Computed values

When UPtPb (P-62m, #189) is calculated with r²SCAN, the cell volume (Z = 3) is 213.6 Å³ and the volume per atom is 23.73 Å³.
We ran MACE-MPA-0 (machine-learned potential) on NaLiO2 (P-6m2, #187) and found that its cell volume is 48.00 Å³, its number of formula units Z is 1 and its volume per atom is 12.00 Å³.
When PbCdTe2 (C2/m, #12) is calculated with GGA-PBEsol, the cell volume is 722.0 Å³ and the number of formula units Z is 6.
When MnFeIr2O6 (C2/m, #12) is calculated with PBE+U, the cell volume (Z = 2) is 241.2 Å³ and the volume per atom is 12.06 Å³.
When zinc-blende CdSe (F-43m) is calculated with LDA, the cell volume (Z = 4) is 222.0 Å³.
When Mn3Sb (I4/mmm, #139) is calculated with GGA-PBE, the cell volume (Z = 2) is 113.2 Å³ and the volume per atom is 14.15 Å³.
When Pd5Pb (R32, #155) is calculated with MACE-MPA-0 (machine-learned potential), the cell volume (hexagonal axes, Z = 3) is 302.4 Å³ and the volume per atom is 16.80 Å³.
We ran r²SCAN+rVV10 on K2Sr2USe6 (C2/m, #12) and found that its cell volume is 728.6 Å³, its number of atoms in the cell is 22 and its volume per atom is 33.12 Å³.
We ran r²SCAN+SOC on W7Ge (Pm-3) and found that its cell volume (8 atoms) is 126.6 Å³.
We ran GGA-PBEsol on ordered Mg0.25Zn0.75Te (P63mc, #186) and found that its cell volume (16 atoms) is 468.0 Å³.
We ran GFN1-xTB (tight binding) on WS2 (Pnma) and found that its cell volume (12 atoms) is 214.4 Å³.
We ran MACE-MPA-0 (machine-learned potential) on ScNbC2 (R-3m, #166) and found that its cell volume (hexagonal axes) is 143.6 Å³ and its number of formula units Z is 3.
When CuAgZnSiS4 (I-4, #82) is calculated with PET-MAD-S 1.6+D3(BJ) (machine-learned potential), the cell volume is 302.5 Å³, the number of formula units Z is 2 and the volume per atom is 18.90 Å³.
We ran vdW-DF-cx on Rb2MgCl4 (I4/mmm, #139) and found that its cell volume (Z = 2) is 397.4 Å³ and its volume per atom is 28.39 Å³.
When CuIn2PS2 (I-4m2, #119) is calculated with PET-OMat-S (machine-learned potential), the cell volume (Z = 2) is 278.9 Å³.
When cobalt monoboride (CoB) (P-6m2, #187) is calculated with GGA-PBEsol, the cell volume (Z = 1) is 16.25 Å³ and the volume per atom is 8.125 Å³.